Calculated properties

hexagonal NbC (P6₃/mmc, hexagonal)
functional: PET-MAD-S 1.6 (machine-learned potential)
conventional cell volume (4 atoms): 52.48 Å³

orthorhombic ZnCu₂SiS₂Se₂ (Fmm2, orthorhombic)
functional: r²SCAN+D3(BJ)-ATM
conventional cell volume: 614.6 Å³
number of atoms in the cell: 32

triclinic Te₂O₃F₂ (P-1, triclinic)
functional: r²SCAN+D4
conventional cell volume: 202.0 Å³
number of formula units Z: 2
volume per atom: 14.43 Å³

monoclinic Zn₂HgCdSe₄ (Cm, monoclinic)
functional: GGA-PBEsol
conventional cell volume: 404.4 Å³
number of formula units Z: 2
volume per atom: 25.27 Å³

trigonal PtHfSe₃Te (P3m1, trigonal)
functional: DFT-LDA
conventional cell volume: 136.8 Å³
number of formula units Z: 1

tetragonal ordered W₀.₇₅Mo₀.₂₅ (P4/mmm, tetragonal)
functional: r2SCAN meta-GGA
conventional cell volume (4 atoms): 63.36 Å³

CsAuTe (Cmcm)
functional: N12
conventional cell volume (12 atoms): 528.1 Å³

L12 Al₃Y (Pm-3m, cubic)
functional: r2SCAN meta-GGA
conventional cell volume (4 atoms): 76.49 Å³

face-centered tetragonal In
functional: GGA-PBEsol
conventional cell volume: 51.19 Å³
number of atoms in the cell: 2

monoclinic Sn₂PdAg₇Au₂ (Cm, monoclinic)
functional: GGA-PBEsol
conventional cell volume (Z = 2): 418.7 Å³

monoclinic In₂Ba₃P₄ (C2/c, monoclinic)
functional: GGA-PBE
conventional cell volume (36 atoms): 1104 Å³

orthorhombic ordered HgS₀.₄Se₀.₄Te₀.₂ (Imm2, orthorhombic)
functional: DFT-LDA
conventional cell volume: 556.5 Å³
number of atoms in the cell: 20